Computed values

crystal; space group; theory; result
SrV(PO₄)₂; C2/m; r2SCAN+U; "field gradient Vzz (Sr) -7.63 ×10²¹ V/m²; field gradient's asymmetry (Sr) 0.33; quadrupole coupling size (Sr) 56.2 MHz; highest NQR line (Sr) 9.29 MHz; field gradient Vzz (V) -5.55 ×10²¹ V/m²; field gradient's asymmetry (V) 0.97"
HfTe₃; P2₁/m; r2SCAN+rVV10; "field gradient Vzz (Hf) 5.65 ×10²¹ V/m²; field gradient's asymmetry (Hf) 0.30; quadrupole coupling size (Hf) 460 MHz; highest NQR line (Hf) 97.7 MHz"